Computed values

1. ScIrSi2 (space group Pnma): r2SCAN meta-GGA cell volume V 243.5 Å³, number of formula units Z 4, volume per atom 15.22 Å³
2. rhombohedral Fe3Co2O5 (space group R-3m, no. 166): PET-OMat-S (machine-learned potential) (remark: doubtful: it relaxed to a cell whose proportions differ from the given one's by over 8%) cell volume V (hexagonal axes, 30 atoms) 309.4 Å³, volume per atom 10.31 Å³
3. rhombohedral Ti2B (space group R-3m, no. 166): DFT-LDA cell volume V (hexagonal axes) 121.0 Å³, number of formula units Z 3
4. monoclinic HfPd2Au6 (space group C2/m, no. 12): r2SCAN meta-GGA cell volume V 308.4 Å³, number of formula units Z 2, volume per atom 17.13 Å³
5. orthorhombic ordered Zn0.5Cd0.5S0.25Se0.5Te0.25 (space group Amm2, no. 38): GGA-PBEsol cell volume V (16 atoms) 410.3 Å³, volume per atom 25.64 Å³
6. Heusler YPd2Sb: r2SCAN meta-GGA cell volume V 310.7 Å³, number of formula units Z 4
7. tetragonal CsIF (space group I4/mmm, no. 139): HSE06 hybrid DFT cell volume V (12 atoms) 421.6 Å³
8. MgSnP2O8 (space group C2/m): GGA-PBEsol cell volume V 275.6 Å³, number of atoms in the cell 24